First-principles data

Task: estimate the r2SCAN+rVV10 result for alpha-BeI2 (space group Ibam) (at 300 K).
Answer: median mean free path (MFP) of heat-conducting phonons 9.0 nm, thermal-conductivity-weighted median phonon group velocity 1.6 km s⁻¹ and median τ_ph (heat carriers) 6.0 ps

Task: estimate the r2SCAN+U result for CsV(SO4)2 (space group P-3) (at 600 K).
Answer: median mean free path (MFP) of heat-conducting phonons 2.1 nm and thermal-conductivity-weighted median phonon group velocity 2.5 km s⁻¹

Q: What does r²SCAN give for YPdAs (space group Pnma) (at 300 K)?
A: The median mean free path (MFP) of heat-conducting phonons is 25 nm, the thermal-conductivity-weighted median phonon group velocity is 2.3 km s⁻¹ and the median τ_ph (heat carriers) is 9.4 ps.

Task: estimate the r²SCAN result for Ni3PdSi4 (space group P21/m) (at 600 K).
Answer: median mean free path (MFP) of heat-conducting phonons 19 nm, thermal-conductivity-weighted median phonon group velocity 3.6 km s⁻¹ and median τ_ph (heat carriers) 4.8 ps

Q: What does r²SCAN give for Heusler Ru2ZrSn (at 300 K)?
A: The median mean free path (MFP) of heat-conducting phonons is 37 nm, the thermal-conductivity-weighted median phonon group velocity is 2.3 km s⁻¹ and the median τ_ph (heat carriers) is 16 ps.

Task: estimate the r2SCAN+rVV10 result for AgIn4AlTe8 (space group P-42m) (at 600 K).
Answer: median mean free path (MFP) of heat-conducting phonons 14 nm, thermal-conductivity-weighted median phonon group velocity 1.3 km s⁻¹ and median τ_ph (heat carriers) 11 ps

Task: estimate the r²SCAN result for RbTlMgF4 (space group I4mm) (at 300 K).
Answer: median mean free path (MFP) of heat-conducting phonons 2.3 nm, thermal-conductivity-weighted median phonon group velocity 1.9 km s⁻¹ and median τ_ph (heat carriers) 1.4 ps

Task: estimate the r²SCAN result for LaCdSbO (space group P4/nmm) (at 300 K).
Answer: median mean free path (MFP) of heat-conducting phonons 23 nm, thermal-conductivity-weighted median phonon group velocity 1.9 km s⁻¹ and median τ_ph (heat carriers) 12 ps

Task: estimate the r²SCAN result for monoclinic ZrO2 (space group P21/c) (at 600 K).
Answer: median mean free path (MFP) of heat-conducting phonons 9.5 nm, thermal-conductivity-weighted median phonon group velocity 3.6 km s⁻¹ and median τ_ph (heat carriers) 2.6 ps

Task: estimate the r²SCAN result for Ca2MnGaS5 (space group Cmc21) (at 300 K).
Answer: median mean free path (MFP) of heat-conducting phonons 10 nm, thermal-conductivity-weighted median phonon group velocity 2.1 km s⁻¹ and median τ_ph (heat carriers) 4.8 ps

Task: estimate the r²SCAN result for KGa3 (space group I-4m2) (at 600 K).
Answer: median mean free path (MFP) of heat-conducting phonons 11 nm, thermal-conductivity-weighted median phonon group velocity 2.3 km s⁻¹ and median τ_ph (heat carriers) 4.4 ps

Task: estimate the r2SCAN+rVV10 result for SrGa2Te2Se2 (space group Cccm) (at 600 K).
Answer: median mean free path (MFP) of heat-conducting phonons 8.8 nm, thermal-conductivity-weighted median phonon group velocity 1.7 km s⁻¹ and median τ_ph (heat carriers) 4.9 ps

Task: estimate the r²SCAN result for D024 TiPd3 (space group P63/mmc) (at 300 K).
Answer: median mean free path (MFP) of heat-conducting phonons 12 nm, thermal-conductivity-weighted median phonon group velocity 2.4 km s⁻¹ and median τ_ph (heat carriers) 4.8 ps

Q: What does r²SCAN give for spinel ZnSc2S4 (at 600 K)?
A: The median mean free path (MFP) of heat-conducting phonons is 57 nm, the thermal-conductivity-weighted median phonon group velocity is 3.1 km s⁻¹ and the median τ_ph (heat carriers) is 19 ps.

Task: estimate the r²SCAN result for CuV(PO4)2 (space group P21/m) (at 600 K).
Answer: median mean free path (MFP) of heat-conducting phonons 15 nm, thermal-conductivity-weighted median phonon group velocity 3.0 km s⁻¹ and median τ_ph (heat carriers) 4.4 ps

Q: What does r²SCAN give for MgZrPd2Bi2 (space group I-42d) (at 300 K)?
A: The median mean free path (MFP) of heat-conducting phonons is 77 nm, the thermal-conductivity-weighted median phonon group velocity is 1.9 km s⁻¹ and the median τ_ph (heat carriers) is 35 ps.

Q: What does r²SCAN give for NaYSiO4 (space group Pnma) (at 300 K)?
A: The median mean free path (MFP) of heat-conducting phonons is 27 nm, the thermal-conductivity-weighted median phonon group velocity is 3.4 km s⁻¹ and the median τ_ph (heat carriers) is 7.6 ps.

Q: What does r²SCAN give for cristobalite-type BPO4 (at 300 K)?
A: The median mean free path (MFP) of heat-conducting phonons is 50 nm, the thermal-conductivity-weighted median phonon group velocity is 5.4 km s⁻¹ and the median τ_ph (heat carriers) is 8.9 ps.

Task: estimate the r2SCAN+U result for MgVO2 (space group R-3m) (at 300 K).
Answer: median mean free path (MFP) of heat-conducting phonons 37 nm, thermal-conductivity-weighted median phonon group velocity 4.5 km s⁻¹ and median τ_ph (heat carriers) 7.7 ps

Task: estimate the r²SCAN result for Li5ReO6 (space group C2/m) (at 300 K).
Answer: median mean free path (MFP) of heat-conducting phonons 17 nm, thermal-conductivity-weighted median phonon group velocity 3.4 km s⁻¹ and median τ_ph (heat carriers) 4.7 ps

Task: estimate the r²SCAN result for Zn3FeCr8S16 (space group R3m) (at 600 K).
Answer: median mean free path (MFP) of heat-conducting phonons 66 nm, thermal-conductivity-weighted median phonon group velocity 3.2 km s⁻¹ and median τ_ph (heat carriers) 14 ps

Q: What does r2SCAN+U give for MnUO4 (space group Imma) (at 600 K)?
A: The median mean free path (MFP) of heat-conducting phonons is 7.1 nm, the thermal-conductivity-weighted median phonon group velocity is 2.6 km s⁻¹ and the median τ_ph (heat carriers) is 2.7 ps.

Q: What does r²SCAN give for InTaO4 (space group C2/m) (at 300 K)?
A: The median mean free path (MFP) of heat-conducting phonons is 43 nm, the thermal-conductivity-weighted median phonon group velocity is 2.6 km s⁻¹ and the median τ_ph (heat carriers) is 12 ps.

Task: estimate the r²SCAN result for CuNbO3F (space group P-1) (at 600 K).
Answer: median mean free path (MFP) of heat-conducting phonons 11 nm, thermal-conductivity-weighted median phonon group velocity 3.0 km s⁻¹ and median τ_ph (heat carriers) 3.4 ps